{"formula": "beta-Si3N4", "sg": "P63/m", "case": "Hf on Si's site next to P on Si's site", "xc": "r2SCAN", "remark": "some electrons of Hf_Si(-2) may be the host's own", "binding energy for (Hf_Si–P_Si)⁻³ formed from Hf_Si⁻² + P_Si⁻¹ (positive means attraction) [eV]": 1.39}
{"formula": "Ca2Ga2Se2S3", "sg": "Pbca, No. 61", "xc": "r2SCAN", "shear elastic modulus [GPa]": 16, "Young modulus [GPa]": 42}
{"formula": "FeNiPt", "sg": "C2, No. 5", "xc": "r2SCAN", "density of states at the Fermi energy including spin-orbit interaction [per eV per atom]": 0.61, "E_coh with spin-orbit coupling [eV atom⁻¹]": 4.99}
{"formula": "Xe", "sg": "Im-3m, No. 229", "xc": "HSE06+D3", "ρ_calc [g/cc]": 3.006, "avg. NN distance rNN [Å]": 4.550, "cell length a [Å]": 5.254, "Xe-site bond length averaged over the 8 nearest neighbours [Å]": 4.550, "experiment": "Xe (solid, Fm-3m): density = 3.6 g/cm³"}
{"formula": "Mg3Hg2Se5", "sg": "I-4m2, No. 119", "case": "-0.75% biaxial strain in the (001) plane", "xc": "r2SCAN", "atomic volume [Å³ per atom]": 27.4}
{"formula": "amorphous 26.6In2O3·50.6SnO2·22.8WO3", "xc": "r²SCAN+rVV10", "remark": "a learned potential made the glass; this method failed its lab check; its conductivities tend to be low", "AF thermal conductivity at 600 K [W/(m K)]": 0.778}
{"formula": "(001)-oriented Ta2Se surface", "sg": "C2/m, No. 12", "xc": "r2SCAN", "r2SCAN E_ads(H2O, molecular) [eV]": -0.70}
{"formula": "CoNi7Si8", "sg": "P-1", "xc": "r²SCAN, harmonic", "highest lattice vibrational frequency from the r2SCAN meta-GGA [cm⁻¹]": 423, "lowest phonon frequency at cell-doubling wave vectors from r2SCAN (negative values denote imaginary modes) [cm⁻¹]": 80, "first phonon bandgap edge ratio f_upper/f_lower from r2SCAN (1 when no gap exists)": 1.00}
{"formula": "Pt6Ga2B", "sg": "Fm-3m", "xc": "r2SCAN", "reflectance trough wavelength [nm]": 460, "reflectivity at the dip [%]": 51}
{"formula": "Ti2AlSi", "sg": "P4/mmm, No. 123", "xc": "HSE12", "DOS within ~0.2 eV of EF [states/eV per atom]": 0.384, "mean Fermi velocity ⟨vF⟩ [10⁵ m/s]": 6.629, "Hill-averaged shear modulus GH [GPa]": 96.65, "E_VRH [GPa]": 236.6, "elastic modulus C11 [GPa]": 224.4, "elastic modulus C12 [GPa]": 122.2}
{"formula": "In2Sn2S5", "sg": "C2/m", "xc": "r²SCAN+rVV10", "atomic volume [Å³ per atom]": 25.1}
{"formula": "(11-20)-oriented InAlPSb surface", "sg": "P3m1, No. 156", "case": "8.5 Å film", "xc": "r2SCAN", "theoretical min. direct gap [eV]": 1.554}